Simulation summary

| Compound | Space group | Method | σ_abs/V for a small spherical nanoparticle in water at λ = 400–700 nm [μm²/μm³] | σ_abs/V for a small spherical nanoparticle in water at λ = 700–1350 nm [μm²/μm³] |
|---|---|---|---|---|
| tetragonal Mg2Zr2CuAgAu2 | P-4m2 | r²SCAN | 22 | 6.4 |
| MgAg2Ga5 | Pbam | r²SCAN | 6.9 | 1.8 |